First-principles data

crystal  symmetry  system  theory  remark  result
hexagonal ordered W0.75Mo0.25Te2  #187  free holes  r2SCAN + SOC  The undoped crystal's own electrons and holes change the coefficient by 10 μV/K or more up to 10¹⁸ per cm³ at 600 K and up to 10¹⁹ at 900 K, and the second set's often at heavier doping and lower temperature too. Those values hang on the gap, and on giving electrons and holes the same relaxation time. r2SCAN usually makes a gap too narrow  Seebeck coefficient at 300 K (doping 1e+18 per cm³) 469 μV/K; Seebeck coefficient at 300 K (doping 1e+19 per cm³) 275 μV/K; Seebeck coefficient at 300 K (doping 1e+20 per cm³) 103 μV/K; Seebeck coefficient at 300 K (doping 1e+21 per cm³) 33 μV/K
cubic Ca4Ta6O19  #197  free holes  HSE06 + SOC  -  Seebeck coefficient at 300 K (doping 1e+18 per cm³) 713 μV/K; Seebeck coefficient at 300 K (doping 1e+19 per cm³) 515 μV/K; Seebeck coefficient at 300 K (doping 1e+20 per cm³) 323 μV/K; Seebeck coefficient at 300 K (doping 1e+21 per cm³) 146 μV/K
MgPdTeO6  P-31c  electrons  r2SCAN + SOC  -  Seebeck coefficient at 300 K (doping 1e+18 per cm³) -742 μV/K; Seebeck coefficient at 300 K (doping 1e+19 per cm³) -544 μV/K; Seebeck coefficient at 300 K (doping 1e+20 per cm³) -347 μV/K; Seebeck coefficient at 300 K (doping 1e+21 per cm³) -159 μV/K
rhombohedral PbSnTe2  #160  mobile electrons  r2SCAN + SOC  The undoped crystal's own electrons and holes change the coefficient by 10 μV/K or more up to 10¹⁹ per cm³ at 300 K, up to 10²⁰ at 600 K and up to 10²⁰ at 900 K, and the second set's often at heavier doping and lower temperature too. Those values hang on the gap, and on giving electrons and holes the same relaxation time. r2SCAN usually makes a gap too narrow. HSE06 gives these bands a gap of 0.16 eV  Seebeck coefficient at 300 K (doping 1e+18 per cm³) -45 μV/K; Seebeck coefficient at 300 K (doping 1e+19 per cm³) -173 μV/K; Seebeck coefficient at 300 K (doping 1e+20 per cm³) -108 μV/K; Seebeck coefficient at 300 K (doping 1e+21 per cm³) -30 μV/K
triclinic Bi4Nb2O11  #2  free holes  HSE06 + SOC  The holes are so heavy that they may hop rather than move in bands, which the calculation assumes  Seebeck coefficient at 300 K (doping 1e+18 per cm³) 712 μV/K; Seebeck coefficient at 300 K (doping 1e+19 per cm³) 514 μV/K; Seebeck coefficient at 300 K (doping 1e+20 per cm³) 315 μV/K; Seebeck coefficient at 300 K (doping 1e+21 per cm³) 113 μV/K
tetragonal Cu2MoSe4  #121  mobile electrons  HSE06 + SOC  -  Seebeck coefficient at 300 K (doping 1e+18 per cm³) -616 μV/K; Seebeck coefficient at 300 K (doping 1e+19 per cm³) -419 μV/K; Seebeck coefficient at 300 K (doping 1e+20 per cm³) -234 μV/K; Seebeck coefficient at 300 K (doping 1e+21 per cm³) -89 μV/K
InAs3O9  Cc  holes  r2SCAN + SOC  -  Seebeck coefficient at 300 K (doping 1e+18 per cm³) 661 μV/K; Seebeck coefficient at 300 K (doping 1e+19 per cm³) 463 μV/K; Seebeck coefficient at 300 K (doping 1e+20 per cm³) 269 μV/K; Seebeck coefficient at 300 K (doping 1e+21 per cm³) 98 μV/K
tugtupite (Na4BeAlSi4O12Cl)  -  free holes  r2SCAN + SOC  The holes are so heavy that they may hop rather than move in bands, which the calculation assumes  Seebeck coefficient at 300 K (doping 1e+18 per cm³) 783 μV/K; Seebeck coefficient at 300 K (doping 1e+19 per cm³) 584 μV/K; Seebeck coefficient at 300 K (doping 1e+20 per cm³) 386 μV/K; Seebeck coefficient at 300 K (doping 1e+21 per cm³) 185 μV/K
monoclinic Ga2Se5  #12  free holes  HSE06 + SOC  -  Seebeck coefficient at 300 K (doping 1e+18 per cm³) 535 μV/K; Seebeck coefficient at 300 K (doping 1e+19 per cm³) 339 μV/K; Seebeck coefficient at 300 K (doping 1e+20 per cm³) 160 μV/K; Seebeck coefficient at 300 K (doping 1e+21 per cm³) 53 μV/K
Cu2WSe4  I-42m  holes  r2SCAN + SOC  The undoped crystal's own electrons and holes change the coefficient by 10 μV/K or more up to 10¹⁸ per cm³ at 900 K, and the second set's often at heavier doping and lower temperature too. Those values hang on the gap, and on giving electrons and holes the same relaxation time. r2SCAN usually makes a gap too narrow. HSE06 gives these bands a gap of 1.89 eV  Seebeck coefficient at 300 K (doping 1e+18 per cm³) 588 μV/K; Seebeck coefficient at 300 K (doping 1e+19 per cm³) 392 μV/K; Seebeck coefficient at 300 K (doping 1e+20 per cm³) 212 μV/K; Seebeck coefficient at 300 K (doping 1e+21 per cm³) 68 μV/K
monoclinic Cu2Al2Te3Se  #5  mobile electrons  r2SCAN + SOC  -  Seebeck coefficient at 300 K (doping 1e+18 per cm³) -280 μV/K; Seebeck coefficient at 300 K (doping 1e+19 per cm³) -115 μV/K; Seebeck coefficient at 300 K (doping 1e+20 per cm³) -68 μV/K
orthorhombic BaGa4O7  #31  mobile electrons  HSE06 + SOC  -  Seebeck coefficient at 300 K (doping 1e+18 per cm³) -362 μV/K; Seebeck coefficient at 300 K (doping 1e+19 per cm³) -176 μV/K; Seebeck coefficient at 300 K (doping 1e+20 per cm³) -51 μV/K
ZrC5H5Br3  P-1  holes  r2SCAN + SOC  -  Seebeck coefficient at 300 K (doping 1e+18 per cm³) 615 μV/K; Seebeck coefficient at 300 K (doping 1e+19 per cm³) 418 μV/K; Seebeck coefficient at 300 K (doping 1e+20 per cm³) 228 μV/K; Seebeck coefficient at 300 K (doping 1e+21 per cm³) 76 μV/K
pyrochlore Y2Zr2O7  -  free holes  r2SCAN + SOC  -  Seebeck coefficient at 300 K (doping 1e+18 per cm³) 739 μV/K; Seebeck coefficient at 300 K (doping 1e+19 per cm³) 540 μV/K; Seebeck coefficient at 300 K (doping 1e+20 per cm³) 345 μV/K; Seebeck coefficient at 300 K (doping 1e+21 per cm³) 164 μV/K
ZnSe  R3m  holes  HSE06 + SOC  -  Seebeck coefficient at 300 K (doping 1e+18 per cm³) 482 μV/K; Seebeck coefficient at 300 K (doping 1e+19 per cm³) 292 μV/K; Seebeck coefficient at 300 K (doping 1e+20 per cm³) 129 μV/K; Seebeck coefficient at 300 K (doping 1e+21 per cm³) 34 μV/K
orthorhombic BaTeF6  #43  mobile electrons  r2SCAN + SOC  The electrons are so heavy that they may hop rather than move in bands, which the calculation assumes  Seebeck coefficient at 300 K (doping 1e+18 per cm³) -658 μV/K; Seebeck coefficient at 300 K (doping 1e+19 per cm³) -459 μV/K; Seebeck coefficient at 300 K (doping 1e+20 per cm³) -264 μV/K; Seebeck coefficient at 300 K (doping 1e+21 per cm³) -86 μV/K
tetragonal ordered Sr0.2Ca0.8Te  #139  free holes  r2SCAN + SOC  -  Seebeck coefficient at 300 K (doping 1e+18 per cm³) 450 μV/K; Seebeck coefficient at 300 K (doping 1e+19 per cm³) 257 μV/K; Seebeck coefficient at 300 K (doping 1e+20 per cm³) 95 μV/K; Seebeck coefficient at 300 K (doping 1e+21 per cm³) 25 μV/K
monoclinic Ag2Ga2Te3S  #5  mobile electrons  r2SCAN + SOC  -  Seebeck coefficient at 300 K (doping 1e+18 per cm³) -217 μV/K; Seebeck coefficient at 300 K (doping 1e+19 per cm³) -75 μV/K; Seebeck coefficient at 300 K (doping 1e+20 per cm³) -25 μV/K
Ba(PF6)F  P-1  electrons  HSE06 + SOC  -  Seebeck coefficient at 300 K (doping 1e+18 per cm³) -427 μV/K; Seebeck coefficient at 300 K (doping 1e+19 per cm³) -235 μV/K; Seebeck coefficient at 300 K (doping 1e+20 per cm³) -81 μV/K
cubic LiNiH3  #221  free holes  r2SCAN + SOC  The undoped crystal's own electrons and holes change the coefficient by 10 μV/K or more up to 10²¹ per cm³ at 300 K, up to 10²¹ at 600 K and up to 10²¹ at 900 K, and the second set's often at heavier doping and lower temperature too. Those values, of which some even have their sign reversed, hang on the overlap, and on giving electrons and holes the same relaxation time. r2SCAN can close a real gap. HSE06 gives these bands no gap  Seebeck coefficient at 300 K (doping 1e+18 per cm³) -1 μV/K; Seebeck coefficient at 300 K (doping 1e+19 per cm³) -1 μV/K; Seebeck coefficient at 300 K (doping 1e+20 per cm³) -1 μV/K; Seebeck coefficient at 300 K (doping 1e+21 per cm³) -3 μV/K
weberite-type La3TaO7  -  mobile electrons  r2SCAN + SOC  -  Seebeck coefficient at 300 K (doping 1e+18 per cm³) -679 μV/K; Seebeck coefficient at 300 K (doping 1e+19 per cm³) -481 μV/K; Seebeck coefficient at 300 K (doping 1e+20 per cm³) -282 μV/K; Seebeck coefficient at 300 K (doping 1e+21 per cm³) -87 μV/K
ilmenite CdTiO3  #148  mobile electrons  r2SCAN + SOC  -  Seebeck coefficient at 300 K (doping 1e+18 per cm³) -729 μV/K; Seebeck coefficient at 300 K (doping 1e+19 per cm³) -530 μV/K; Seebeck coefficient at 300 K (doping 1e+20 per cm³) -332 μV/K; Seebeck coefficient at 300 K (doping 1e+21 per cm³) -136 μV/K
CaSn(BO3)2  R-3  holes  r2SCAN + SOC  -  Seebeck coefficient at 300 K (doping 1e+18 per cm³) 766 μV/K; Seebeck coefficient at 300 K (doping 1e+19 per cm³) 568 μV/K; Seebeck coefficient at 300 K (doping 1e+20 per cm³) 371 μV/K; Seebeck coefficient at 300 K (doping 1e+21 per cm³) 180 μV/K
AgMgAlF6  P-31c  holes  r2SCAN + SOC  The holes are so heavy that they may hop rather than move in bands, which the calculation assumes  Seebeck coefficient at 300 K (doping 1e+18 per cm³) 820 μV/K; Seebeck coefficient at 300 K (doping 1e+19 per cm³) 622 μV/K; Seebeck coefficient at 300 K (doping 1e+20 per cm³) 423 μV/K; Seebeck coefficient at 300 K (doping 1e+21 per cm³) 223 μV/K